Simulation summary

## BiCuW2O8 (P-1)
HSE06 hybrid DFT results
cell volume (12 atoms): 161.9 Å³
volume per atom: 13.49 Å³

## In4SiO8 (C2/m, No. 12)
MACE-MPA-0 (machine-learned potential) results
unit cell volume (Z = 2): 354.8 Å³